Calculated properties

| Crystal | Symmetry | Case | Theory | Formation energy (charge +1, Fermi level at VBM) [eV] | Formation energy (charge 0, Fermi level at VBM) [eV] | Formation energy (charge -1, Fermi level at VBM) [eV] |
|---|---|---|---|---|---|---|
| Cl6PtRb2 | Fm-3m | substitutional sulfur on the chlorine site, in the growth that favours it most | r2SCAN+rVV10 with HSE06 band edges | 1.08 | 2.11 | 5.00 |